Computed values

monoclinic F5InOP [C2/m] was studied in DFT-PBEsol, where its unit cell volume (32 atoms) equals 452.6 Å³.
rhombohedral Ag4AsSb3Se8 [R-3m] was studied in DFT-PBEsol, where its cell volume (hexagonal axes, Z = 3) equals 1068 Å³.
Nb2MoAl [Ama2] was studied in DFT-PBEsol, where its conventional cell volume (Z = 4) equals 259.6 Å³.
CdSn2Te3 [I4/mmm] was studied in MACE-MPA-0 (machine-learned potential), where its cell volume V (12 atoms) equals 377.5 Å³.
Within DFT-HSE06, orthorhombic BSiTi3 [Cmcm] is found to have a unit cell volume (20 atoms) of 280.3 Å³.
Within DFT-HSE06, Sn3NiN [Cmcm] is found to have a cell volume V (Z = 4) of 343.3 Å³.
tetragonal Fe4Pd3Pt [P4/mmm] was studied in DFT-r2SCAN, where its unit cell volume equals 110.2 Å³ and its number of atoms in the cell equals 8.
tetragonal Cu2RhZn5 [P4/mmm] was studied in r²SCAN+rVV10, where its unit-cell volume equals 102.5 Å³ and its number of formula units Z equals 1.
Within rev-vdW-DF2, monoclinic As2PSb3Sc6 [C2/m] is found to have a conventional cell volume (24 atoms) of 539.5 Å³.
monoclinic CaO6Ta2 [C2/m] was studied in DFT-PBEsol, where its unit cell volume equals 245.9 Å³ and its number of atoms in the cell equals 18.
Within DFT-PBEsol, Pb4HgSe5 [I4/mmm] is found to have a unit cell volume of 548.6 Å³, a number of atoms in the cell of 20 and a volume per atom of 27.43 Å³.
Within DFT (LDA), monoclinic GeO2Sn [Cm] is found to have a volume of the unit cell of 245.4 Å³, a number of formula units Z of 4 and a volume per atom of 15.34 Å³.
monoclinic NaO8P2Ru [C2/m] was studied in DFT-r2SCAN, where its unit-cell volume equals 300.2 Å³ and its number of atoms in the cell equals 24.
Within r²SCAN+SOC, ScInSi2 [P-3m1] is found to have a cell volume V of 159.0 Å³ and a number of formula units Z of 2.
Within DFT-HSE06, tetragonal Ir2Mg2TiVZn2 [P-4m2] is found to have a unit cell volume of 117.3 Å³ and a number of formula units Z of 1.
Within PET-OMAD-S (machine-learned potential), tetragonal AgMg5Rh [P4/mmm] is found to have a unit cell volume of 135.8 Å³, a number of atoms in the cell of 7 and a volume per atom of 19.41 Å³.